Computed values

Task: estimate the SCAN result for bcc In.
Answer: conventional cell volume (2 atoms) 52.25 Å³

Task: estimate the HSE06 result for the indium gallium antimonide InGa₄Sb₅ (I4̄).
Answer: conventional cell volume 601.4 Å³ and number of formula units Z 2

Task: estimate the r2SCAN result for TlVO₂(SO₄)·3H₂O (P2₁).
Answer: conventional cell volume 388.1 Å³ and number of formula units Z 2

Task: estimate the Stillinger-Weber (force field) result for ordered Cd₀.₅Zn₀.₅Se (R3m).
Answer: conventional cell volume (hexagonal axes, 12 atoms) 301.0 Å³ and volume per atom 25.08 Å³

Task: estimate the PBEsol result for the potassium gallium telluride KGaTe₂ (Cccm).
Answer: conventional cell volume (16 atoms) 556.3 Å³ and volume per atom 34.77 Å³

Task: estimate the HSE06 result for intermetallic Nb₂Cr₃Mo (R3̄m).
Answer: conventional cell volume (hexagonal axes, 18 atoms) 259.0 Å³

Q: What does PBE give for MgCrO4 (P3121)?
A: The conventional cell volume (Z = 3) is 351.2 Å³.

Task: estimate the r2SCAN result for the titanium vanadium aluminum nitride TiVAlN (P6₃mc).
Answer: conventional cell volume (Z = 2) 98.72 Å³ and volume per atom 12.34 Å³

Task: estimate the PBE+D3(BJ) result for SrCdAsBr (Pmm2).
Answer: conventional cell volume (4 atoms) 118.6 Å³ and volume per atom 29.64 Å³

Task: estimate the WC result for the zirconium gallium carbide Zr₂GaC (R3m).
Answer: conventional cell volume (hexagonal axes) 199.5 Å³, number of atoms in the cell 12 and volume per atom 16.62 Å³

Q: What does PBEsol give for BaGeP (P-6m2)?
A: The conventional cell volume is 77.87 Å³ and the number of formula units Z is 1.

Task: estimate the PBEsol result for T2-MgAl₂C₂ (P3̄m1).
Answer: conventional cell volume 56.93 Å³, number of formula units Z 1 and volume per atom 11.39 Å³

Q: What does r2SCAN give for β-Ag₃VO₄?
A: The conventional cell volume (16 atoms) is 242.7 Å³ and the volume per atom is 15.17 Å³.

Q: What does r2SCAN give for Cu2In2TeS3 (C2)?
A: The conventional cell volume (16 atoms) is 371.5 Å³ and the volume per atom is 23.22 Å³.

Q: What does r2SCAN give for the scandium zirconium nitride Sc₂ZrN₃ (P3̄m1)?
A: The conventional cell volume is 69.54 Å³, the number of formula units Z is 1 and the volume per atom is 11.59 Å³.

Q: What does PET-OMat-S (machine-learned potential) give for intermetallic AgAl₄ (I4/mmm)?
A: The conventional cell volume (Z = 2) is 166.6 Å³.